DFT results

compound, symmetry, functional, result
PbMgIn2Br6 (lead magnesium indium bromide), R3, r2SCAN+rVV10, effective mass of electrons in the (001) plane 1.0 m₀; electron effective mass along c 0.77 m₀
Na4BiInO6, C2, r2SCAN, electron m* at 9° relative to the a axis 0.39 m₀; electron effective mass me* along the b direction 0.40 m₀; electron mass 9° off the ab-plane normal 0.45 m₀